| Compound | Space group | Case | Method | Remark | Result |
|---|---|---|---|---|---|
| InBi | P-6m2 | -1% uniaxial strain along [0001] | HSE | - | average electron speed at the Fermi level 11.99 10⁵ m/s; uniaxial stress (tension positive) -1.093 GPa |
| MoNb2Zn | #123 | uniaxial strain ∥ [110]: -2.25% | GGA-PBEsol | doubtful | average electron speed at the Fermi level 4.237 10⁵ m/s |
| CsCl-type ScAs | Pm-3m | - | HSE | doubtful | average electron speed at the Fermi level 3.644 10⁵ m/s |
| AgAuIn2 | #225 | - | GGA-PBEsol | doubtful | average electron speed at the Fermi level 11.71 10⁵ m/s |